Simulation summary

According to PET-OMAD-S (machine-learned potential), Ca2AsI (R-3m) has a bulk modulus of 30 GPa.
According to DFT (r2SCAN), BiTaO4 (Pnna) has a highest vibration at Γ, without the longitudinal shift of 902 cm⁻¹, a strongest Raman line between 700 and 1400 cm⁻¹ of 749 cm⁻¹, a scattering efficiency of the strongest Raman line between 700 and 1400 cm⁻¹ of 90.3 10⁻⁹ per cm and steradian, a scattering efficiency of all the Raman lines between 700 and 1400 cm⁻¹, longitudinal ones aside of 96.1 10⁻⁹ per cm and steradian and a share of the strongest Raman line between 700 and 1400 cm⁻¹ in the spectrum's area of 2 %.
At the DFT (PBEsol) level, neutral H at an interstitial site in PbCdTe2 (R-3m) (28-atom supercell) shows a largest shift of a host atom of 0.194 Å.
According to r²SCAN+U, CdFeF4 (C2/c) has an energy above competing phases of 29 meV/atom.
According to DFT (PBE), Ba3Gd2Lu2O9 (R3) has a density of 7.34 g/cm³, an energy above competing phases of 19 meV/atom and a cohesive energy of 6.22 eV/atom.
According to DFT (r2SCAN), Ni2O2F (C2/m) (remark: the magnetic order is undecided) has a largest atomic moment of 1.55 μB, a magnetisation of 0.45 T, a size of the spin polarisation at Fermi level of 100 % and a lead of parallel spins over the best other order of -22 meV per magnetic atom.
At the RPBE level, Eu2Cu4As5(001) (I4/mmm) shows an adsorption energy of H by RPBE of -0.06 eV and an adsorption energy of CH3 by RPBE of 0.54 eV.
According to r²SCAN+rVV10, Cs4SbP3 (Pmmm) has a volume of 43.1 Å³ per atom.
According to DFT (r2SCAN), Li2ZnSiS4 (Pc) has a volume of 19.4 Å³ per atom.
At the PBEsol with the coupling to phonons level, Heusler MgNi2Sn shows a Sommerfeld coefficient γ of 5.98 mJ/(mol K²).
According to PET-OMAD-S (machine-learned potential), AlB2-type TaB2 has an elastic constant C44 of 222.2 GPa, a Poisson's ratio (Hill average) of 0.223, a longitudinal speed of sound in a polycrystal of 6.415 km/s, a transverse speed of sound in a polycrystal of 3.829 km/s and an elastic Debye temperature of 605.8 K. In the lab, it shows a Debye temperature of 545 K.
According to DFT (PBE), V3B4As2 (P-3m1) has a magnetic moment of 0.00 μB per atom.